First-principles data

r2SCAN meta-GGA run on LiSr4CuO4(CO3)2 (I-42m, #121) finished: net magnetic moment = 0.00 μB per formula unit
vdW-DF2 run on rutile-type MnF2 (remark: in its own antiferromagnetic order) finished: net magnetic moment = 0.00 μB per formula unit
PBEsol+SOC run on MnCu3In4 (I4/mmm) (remark: another spin order may be lower) finished: net magnetic moment = 2.60 μB per formula unit
r2SCAN+rVV10 run on CuFe2GeC2O4F12 (C2/c) (remark: the magnetic order is undecided) finished: net magnetic moment = 1.00 μB per formula unit